First-principles data

Formula & Symmetry & Theory & Remark & Result \\
\hline
BaYb$_{2}$CuO$_{5}$ & Pnma & DFT (LDA) & - & cell volume 451.8 Å³; number of atoms in the cell 36 \\
NbPt$_{3}$ & Pm$\bar{3}$m & DFT-r2SCAN & - & cell volume 62.75 Å³; number of formula units Z 1 \\
Sc$_{2}$AlP & Cmcm & PET-OMat-S (machine-learned potential) & - & cell volume 319.8 Å³; number of formula units Z 4 \\
Ca$_{2}$Pb & P6$_{3}$/mmc & DFT-r2SCAN & - & cell volume (Z = 2) 185.4 Å³; volume per atom 30.90 Å³ \\
Ti$_{3}$Rh$_{4}$Ni & P4/mmm & DFT-r2SCAN & - & cell volume (8 atoms) 112.7 Å³ \\
Tm$_{2}$Au$_{2}$In & P4/mbm & PET-OMat-S (machine-learned potential) & - & cell volume (10 atoms) 229.8 Å³ \\
A15 Mo$_{3}$Si & - & DFT-r2SCAN & - & cell volume 116.6 Å³; number of formula units Z 2 \\
CuZr$_{2}$MoN$_{4}$ & C2 & DFT-r2SCAN & - & cell volume (Z = 16) 1580 Å³ \\
ScRh2Al & P63/mmc & DFT-r2SCAN & - & cell volume 129.7 Å³; number of formula units Z 2; volume per atom 16.21 Å³ \\
Rb$_{2}$BeS$_{2}$ & Ibam & r2SCAN+rVV10 & - & cell volume (20 atoms) 510.6 Å³ \\
Ni$_{2}$NbAl & Fm$\bar{3}$m & r2SCANh & - & cell volume 208.8 Å³; number of formula units Z 4 \\
AlTaO$_{4}$ & Cmmm & DFT-r2SCAN & - & cell volume (Z = 2) 124.0 Å³ \\
FePd$_{3}$Ni$_{2}$ & P2/m & DFT-r2SCAN & - & cell volume 78.90 Å³; number of formula units Z 1; volume per atom 13.15 Å³ \\
TaMoN & P4/nmm & HISS+SOC & - & cell volume 72.46 Å³; number of atoms in the cell 6; volume per atom 12.08 Å³ \\
Al$_{2}$NAs & R3m & revPBE+D3(BJ) & - & cell volume (hexagonal axes) 184.4 Å³; number of formula units Z 3 \\
SrCaS2O8 & R-3 & PBEsol+D3(BJ) & - & cell volume (hexagonal axes) 443.8 Å³; number of formula units Z 3 \\
VP$_{4}$ & C2/c & PET-MAD-S 1.6 (machine-learned potential) & - & cell volume 313.9 Å³; number of formula units Z 4 \\
calcite-type MgCO$_{3}$ & - & PET-OMat-S (machine-learned potential) & - & cell volume (hexagonal axes, Z = 6) 289.4 Å³ \\
Be$_{4}$FeSn & F$\bar{4}$3m & DFT-PBEsol & - & cell volume (24 atoms) 237.1 Å³ \\
Co$_{2}$PtIrSi$_{4}$ & Pm & DFT (LDA) & - & cell volume (8 atoms) 101.4 Å³; volume per atom 12.67 Å³ \\
C$_{15}$H$_{30}$InN$_{3}$O$_{3}$S$_{3}$ & P$\bar{1}$ & rVV10 & doubtful: the cell isn't fully relaxed & cell volume (Z = 2) 1077 Å³ \\
CsCl-type LiMg & - & DFT-PBEsol & doubtful & cell volume (Z = 1) 39.88 Å³; volume per atom 19.94 Å³ \\
ZrIrGa$_{5}$ & P4/mmm & BEEF-vdW & - & cell volume 123.7 Å³; number of atoms in the cell 7 \\
FeNi$_{2}$LiAl$_{2}$ & Pm & DFT-PBE & - & cell volume (12 atoms) 144.5 Å³; volume per atom 12.04 Å³ \\
Sc$_{2}$Si & P$\bar{6}$2m & DFT-r2SCAN & - & cell volume 181.8 Å³; number of formula units Z 3 \\
Mn2SnGe & Cmcm & DFT-r2SCAN & - & cell volume 304.5 Å³; number of atoms in the cell 16; volume per atom 19.03 Å³ \\
CuNi$_{3}$O$_{6}$ & Cmmm & r2SCANh & - & cell volume (20 atoms) 179.6 Å³ \\
BaMn$_{2}$Sb$_{2}$ & I4/mmm & r2SCAN+D3 & D3 may have made this false & cell volume 274.1 Å³; number of atoms in the cell 10 \\
Ag$_{2}$ZnGeTe$_{4}$ & I$\bar{4}$2m & rev-vdW-DF2 & - & cell volume (16 atoms) 508.0 Å³ \\
Mn$_{3}$Fe$_{3}$SnGe & P$\bar{6}$m2 & CHGNet 0.3.0 (machine-learned potential) & - & cell volume 102.7 Å³; number of formula units Z 1; volume per atom 12.83 Å³ \\
LiCaF$_{3}$ & R3c & r2SCAN+rVV10 & - & cell volume (hexagonal axes) 327.9 Å³; number of atoms in the cell 30 \\
Bi$_{2}$TeO$_{6}$ & Aea2 & DFT-HSE06 & - & cell volume 487.1 Å³; number of formula units Z 4 \\